Computed values

La-Pd-Ga compound LaPdGa (P-6m2) | BEEF-vdW | cell volume: 70.49 Å³ | number of atoms in the cell: 3 | volume per atom: 23.50 Å³
Mg7Ge9O24 (P2) | r2SCAN meta-GGA | cell volume: 447.6 Å³ | number of formula units Z: 1 | volume per atom: 11.19 Å³
GaTiN2 (R-3m) | r2SCAN meta-GGA | cell volume (hexagonal axes): 114.5 Å³ | number of atoms in the cell: 12 | volume per atom: 9.540 Å³
Ti<sub>2</sub>Ge (titanium germanide) (P-62m) | DFT (PBEsol) | cell volume: 142.9 Å³ | number of atoms in the cell: 9
double perovskite Cs<sub>2</sub>I<sub>6</sub>NaY (Fm-3m) | r2SCAN meta-GGA | cell volume (Z = 4): 1842 Å³ | volume per atom: 46.04 Å³
B<sub>5</sub>BaKO<sub>9</sub> (P2<sub>1</sub>/c) | revPBE+D3 | cell volume (Z = 4): 803.8 Å³ | volume per atom: 12.56 Å³
V-Co-Al compound V<sub>2</sub>CoAl (Immm) | r2SCAN meta-GGA | cell volume: 98.63 Å³ | number of atoms in the cell: 8 | volume per atom: 12.33 Å³
ZrW2Mo3N6 (P312) | DFT (PBEsol) | cell volume (12 atoms): 122.3 Å³
silver bismuth uranium sulfide Ag2Bi2US6 (C2/m, no. 12) | r2SCAN+rVV10 | cell volume: 517.9 Å³ | number of formula units Z: 2
FeVO3 (Pnma) | r2SCAN meta-GGA | cell volume (20 atoms): 216.6 Å³ | volume per atom: 10.83 Å³
Ba<sub>2</sub>ThTe<sub>4</sub> (barium thorium telluride) (I-42d) | r2SCAN+rVV10 | cell volume (Z = 4): 992.6 Å³
GdCoGe<sub>3</sub> (gadolinium cobalt germanide) (Pmn2<sub>1</sub>) | PET-OMat-S (machine-learned potential) | cell volume (10 atoms): 185.5 Å³
B<sub>2</sub>O<sub>6</sub>TaTl (R-3c) | r2SCAN meta-GGA | cell volume (hexagonal axes): 789.6 Å³ | number of atoms in the cell: 60
Fe-Co compound Fe<sub>2</sub>Co<sub>3</sub> (P3m1) | DFT (PBEsol) | cell volume (Z = 2): 107.5 Å³
Fe-Cu-Al compound FeCuAl (P4/nmm) | HSE06 hybrid DFT | cell volume: 77.17 Å³ | number of formula units Z: 2
CsIr<sub>3</sub>O<sub>6</sub> (cesium iridium oxide) (Cmcm) | r2SCAN meta-GGA | cell volume (40 atoms): 701.2 Å³ | volume per atom: 17.53 Å³
Na6PdGe2S8 (P-1) | rev-vdW-DF2 | cell volume: 384.5 Å³ | number of formula units Z: 1
CaGe<sub>2</sub>O<sub>5</sub> (P-1) | r2SCAN meta-GGA | cell volume (Z = 2): 182.7 Å³ | volume per atom: 11.42 Å³
RbCuHfS<sub>3</sub> (rubidium copper hafnium sulfide) (Cmcm) | r2SCAN meta-GGA | cell volume (24 atoms): 538.3 Å³ | volume per atom: 22.43 Å³
PtNi7 (P-6m2) | HSE06 hybrid DFT (remark: doubtful) | cell volume: 99.04 Å³ | number of atoms in the cell: 8
HfZrS<sub>4</sub> (hafnium zirconium sulfide) (R-3m) | PET-OMat-S (machine-learned potential) | cell volume (hexagonal axes, 18 atoms): 348.0 Å³
K<sub>3</sub>PtF<sub>7</sub> (potassium platinum fluoride) (P4/mbm) | r2SCAN meta-GGA | cell volume: 353.8 Å³ | number of atoms in the cell: 22
NOZr<sub>4</sub> (I4<sub>1</sub>md) | r2SCAN meta-GGA | cell volume: 385.4 Å³ | number of formula units Z: 4
Y4Ge3 (I-43d) | revTPSS | cell volume: 678.7 Å³ | number of formula units Z: 4
NiPtAl3 (P3m1) | DFT (PBE) | cell volume: 75.74 Å³ | number of atoms in the cell: 5
S<sub>3</sub>SeZr<sub>2</sub> (P-6m2) | GFN1-xTB (tight binding) (remark: doubtful: it relaxed to a cell whose proportions differ from the given one's by over 8%) | cell volume: 261.1 Å³ | number of formula units Z: 2
Zr-Ru-Ni-Ga compound Zr<sub>3</sub>Ru<sub>2</sub>NiGa<sub>3</sub> (P-62m) | PET-OMat-S (machine-learned potential) | cell volume (9 atoms): 150.5 Å³
LiPtSb (F-43m) | r2SCAN meta-GGA | cell volume: 231.2 Å³ | number of atoms in the cell: 12
Hf4SnC2S (P-6m2) | r2SCAN meta-GGA | cell volume (8 atoms): 128.7 Å³
MgCd<sub>5</sub>Se<sub>6</sub> (magnesium cadmium selenide) (C222) | MACE-MPA-0 (machine-learned potential) | cell volume (24 atoms): 713.4 Å³
As<sub>2</sub>Ga<sub>3</sub>Sb (I-4m2) | AM05 | cell volume (Z = 2): 296.3 Å³
SrMgS<sub>2</sub> (strontium magnesium sulfide) (P4/mmm) | MACE-MPA-0 (machine-learned potential) | cell volume: 93.83 Å³ | number of formula units Z: 1